Calculations on orthorhombic Ca2Co2RhIr2B4 (Fmmm, No. 69) with r2SCAN yield a 2p orbital population per B atom (occupied states) of 2.6 and an occupied B 2p band center relative to the Fermi level of -4.09 eV.
Calculations on cubic CoMn5S8 (F-43m, No. 216) with r2SCAN yield a 3d orbital population per Co atom (occupied states) of 7.5, an occupied Co 3d band center relative to the Fermi level of -2.70 eV, a 3d orbital population per Mn atom (occupied states) of 5.3, an occupied Mn 3d band center relative to the Fermi level of -3.29 eV, a 3p orbital population per S atom (occupied states) of 4.8 and an occupied S 3p band center relative to the Fermi level of -3.67 eV.
With r2SCAN+rVV10, we obtain for tetragonal Ba2ScAg3Bi4 (P-4m2, No. 115) a 5p orbital population per Ba atom (occupied states) of 6.0, an occupied Ba 5p band center relative to the Fermi level of -14.60 eV, a 3d orbital population per Sc atom (occupied states) of 1.8, an occupied Sc 3d band center relative to the Fermi level of -2.01 eV, a 4d orbital population per Ag atom (occupied states) of 9.8 and an occupied Ag 4d band center relative to the Fermi level of -5.38 eV.
With r2SCAN, we obtain for LaPd6Ga4 (P-6m2) a 5d orbital population per La atom (occupied states) of 2.0, an occupied La 5d band center relative to the Fermi level of -2.71 eV, a 4f orbital population per La atom (occupied states) of 0.2, an occupied La 4f band center relative to the Fermi level of -2.15 eV, a 4d orbital population per Pd atom (occupied states) of 9.3 and an occupied Pd 4d band center relative to the Fermi level of -3.35 eV.
With r2SCAN, we obtain for KUO2S (P4mm) a 2p orbital population per O atom (occupied states) of 4.6, a band center ε_2p − E_VBM of occupied O states of -3.43 eV, a 3p orbital population per S atom (occupied states) of 4.7 and a band center ε_3p − E_VBM of occupied S states of -1.52 eV.
With r2SCAN+rVV10, we obtain for C18H28N2Si2 (P-1) a 2p orbital population per C atom (occupied states) of 3.1 and a band center ε_2p − E_VBM of occupied C states of -4.53 eV.
With r2SCAN+rVV10, we obtain for Ra2ZrSe4 (I4/mmm) a 4d orbital population per Zr atom (occupied states) of 2.8, a 4p orbital population per Se atom (occupied states) of 5.0 and a band center ε_4p − E_VBM of occupied Se states of -1.70 eV.
With r2SCAN+rVV10, we obtain for orthorhombic CsBeMnSe3 (Cmcm, No. 63) a 5p orbital population per Cs atom (occupied states) of 6.0, an occupied Cs 5p band center relative to the Fermi level of -8.96 eV, a 3d orbital population per Mn atom (occupied states) of 5.3, an occupied Mn 3d band center relative to the Fermi level of -3.50 eV, a 4p orbital population per Se atom (occupied states) of 4.7 and an occupied Se 4p band center relative to the Fermi level of -2.86 eV.
Calculations on orthorhombic Ba3Pt2Zn9 (Immm, No. 71) with r2SCAN yield a 5p orbital population per Ba atom (occupied states) of 6.0, an occupied Ba 5p band center relative to the Fermi level of -13.97 eV, a 5d orbital population per Pt atom (occupied states) of 9.4, an occupied Pt 5d band center relative to the Fermi level of -3.02 eV, a 3d orbital population per Zn atom (occupied states) of 10 and an occupied Zn 3d band center relative to the Fermi level of -7.45 eV.
Calculations on monoclinic K2NaLaBr6 (P21/c, No. 14) with r2SCAN+rVV10 yield a 3p orbital population per K atom (occupied states) of 6.0, a band center ε_3p − E_VBM of occupied K states of -11.53 eV, a 5d orbital population per La atom (occupied states) of 1.6, a 4f orbital population per La atom (occupied states) of 0.2, a band center ε_4f − E_VBM of occupied La states of -0.45 eV and a 4p orbital population per Br atom (occupied states) of 5.6.
With r2SCAN+U, we obtain for YRhNpO6 (P-31c) a 4d orbital population per Y atom (occupied states) of 1.0, a band center ε_4d − E_VBM of occupied Y states of -3.83 eV, a 4d orbital population per Rh atom (occupied states) of 7.2, a band center ε_4d − E_VBM of occupied Rh states of -2.50 eV, a 6d orbital population per Np atom (occupied states) of 1.6 and a band center ε_6d − E_VBM of occupied Np states of -4.57 eV.
Calculations on Ce3RhPt2InPb2 (Amm2) with r2SCAN yield a 5d orbital population per Pt atom (occupied states) of 8.9, an occupied Pt 5d band center relative to the Fermi level of -3.40 eV, a 5s orbital population per In atom (occupied states) of 1.1, an occupied In 5s band center relative to the Fermi level of -5.73 eV, a 5p orbital population per In atom (occupied states) of 2.0 and an occupied In 5p band center relative to the Fermi level of -2.31 eV.
With r2SCAN+rVV10, we obtain for cubic Ba2AgAs (Fm-3m, No. 225) a 5p orbital population per Ba atom (occupied states) of 6.0, a band center ε_5p − E_VBM of occupied Ba states of -13.89 eV, a 4d orbital population per Ag atom (occupied states) of 9.9, a band center ε_4d − E_VBM of occupied Ag states of -4.68 eV, a 4s orbital population per As atom (occupied states) of 1.8 and a band center ε_4s − E_VBM of occupied As states of -9.55 eV.
With r2SCAN, we obtain for cubic HfRhZnAl (F-43m, No. 216) a 3p orbital population per Al atom (occupied states) of 2.7 and an occupied Al 3p band center relative to the Fermi level of -3.38 eV.
Calculations on monoclinic LaPt2Al3 (C2/m, No. 12) with r2SCAN yield a 3p orbital population per Al atom (occupied states) of 2.1 and an occupied Al 3p band center relative to the Fermi level of -3.56 eV.
Calculations on orthorhombic CaCr2S4 (Imma, No. 74) with r2SCAN yield a 3d orbital population per Cr atom (occupied states) of 4.7, a band center ε_3d − E_VBM of occupied Cr states of -2.13 eV, a 3p orbital population per S atom (occupied states) of 4.9 and a band center ε_3p − E_VBM of occupied S states of -2.76 eV.